Computed values

Cu<sub>2</sub>InAlTe<sub>4</sub> in I-4, Te-site vacancy, growth conditions most conducive to defect formation; r2SCAN+rVV10 with HSE06 band edges; formation energy with Fermi level at valence band top (charge +2) 2.32 eV; formation energy with Fermi level at valence band top (charge 0) 2.08 eV; formation energy with Fermi level at valence band top (charge -1) 3.34 eV; formation energy with Fermi level at valence band top (charge -2) 4.40 eV